Simulation summary

Compound, Space group, Method, Formation energy from the elements [eV per atom]
monoclinic SrHI3O9, P21/c, vdW-DF2, -0.96
Tl2Fe2Br7, Cm, r²SCAN+U+rVV10, -0.75
V3O4F2, Pc, r²SCAN+U, -2.73
trigonal NiSi2Sb, P3m1, r²SCAN+rVV10, -0.15
hexagonal TiAuZn, P63/mmc, MACE-MPA-0 (machine-learned potential), -0.30
tetragonal ScPd7As2, I4/mmm, r²SCAN, -0.60
Li2PbI4, C2/m, r²SCAN+rVV10, -1.07
orthorhombic DyNi(SO4)(OH)3, Pnma, r²SCAN+U, -1.94
cubic Y4C3, I-43d, r²SCAN+rVV10, -0.42
K3CeU2O9, P3m1, r²SCAN+U, -3.10
tetragonal KCdAs, P4/nmm, r²SCAN, -0.56
hexagonal MgZnSi, P63/mmc, LDA, -0.03